r2SCAN predicts that CaP2N4 (Cc) has an isochoric heat capacity CV at T = 50 K of 9.8 J/(mol K), an isochoric heat capacity CV at T = 100 K of 32.9 J/(mol K), an isochoric heat capacity CV at T = 200 K of 72.8 J/(mol K), an isochoric heat capacity CV at T = 298 K of 102.2 J/(mol K), an isochoric heat capacity CV at T = 600 K of 146.3 J/(mol K) and an isochoric heat capacity CV at T = 1000 K of 163.1 J/(mol K).

PBEsol+DMFT predicts that Ni5AgCo2 (P2) (+0.75% biaxial strain in the (001) plane) has an electronic specific heat coefficient of 223.36 mJ/(mol K²).

PBEsol+DMFT predicts that WC-type molybdenum mononitride (MoN) has an electronic specific heat coefficient of 3.024 mJ/(mol K²).

r2SCAN predicts that Nb6InS8 (P-3) has an E_above_hull of 0.0 meV/atom, a cohesive energy of the solid of 5.53 eV atom⁻¹, an electronic DOS g(EF) of 0.19 per eV per atom, a Sommerfeld constant without mass enhancement of 6.9 mJ/(mol K²) and a ρ of 5.60 g cm⁻³.

a learned potential, harmonic, at constant volume, without any electrons' part, on a structure that the potential relaxed and DFT didn't gives HgSr4Si (P2_1/m) a harmonic heat capacity at 298 K by a learned potential of 146.4 J/(mol K).

r2SCAN predicts that CaYCuAu (Amm2) has an E_above_hull of 58 meV/atom, a cohesive energy of the solid of 3.90 eV atom⁻¹, an electronic DOS g(EF) of 0.62 per eV per atom, a Sommerfeld constant without mass enhancement of 5.84 mJ/(mol K²), a ρ of 6.92 g cm⁻³ and a formation enthalpy with spin-orbit coupling of -0.531 eV atom⁻¹.

r2SCAN predicts that ZnPt2Ca8 (Cm) has an E_above_hull of 65 meV/atom, a cohesive energy of the solid of 3.13 eV atom⁻¹, an electronic DOS g(EF) of 0.71 per eV per atom, a Sommerfeld constant without mass enhancement of 18.5 mJ/(mol K²), a ρ of 3.82 g cm⁻³ and a formation enthalpy with spin-orbit coupling of -0.436 eV atom⁻¹.

r2SCAN predicts that Al6PdZr2 (P-3m1) has an E_above_hull of 85 meV/atom, a cohesive energy of the solid of 4.67 eV atom⁻¹, an electronic DOS g(EF) of 0.23 per eV per atom, a Sommerfeld constant without mass enhancement of 4.77 mJ/(mol K²) and a ρ of 4.86 g cm⁻³.

r2SCAN gives In2ZnAg2 (C2/c) an E_above_hull of 75 meV/atom, a cohesive energy of the solid of 2.39 eV atom⁻¹, an electronic DOS g(EF) of 0.30 per eV per atom, a Sommerfeld constant without mass enhancement of 3.55 mJ/(mol K²) and a ρ of 8.60 g cm⁻³.

PBEsol+DMFT predicts that Ni8N (Fm-3m) (+1.5% uniaxial strain along [001], other dimensions held) has an electronic specific heat coefficient of 91.08 mJ/(mol K²).

r2SCAN predicts that AlCa (Pbcm) has an E_above_hull of 14 meV/atom, a cohesive energy of the solid of 3.11 eV atom⁻¹, an electronic DOS g(EF) of 0.71 per eV per atom, a Sommerfeld constant without mass enhancement of 3.34 mJ/(mol K²) and a ρ of 2.15 g cm⁻³.

PBEsol+DMFT gives CuGeOS (P4/nmm) an electronic specific heat coefficient of 3.612 mJ/(mol K²).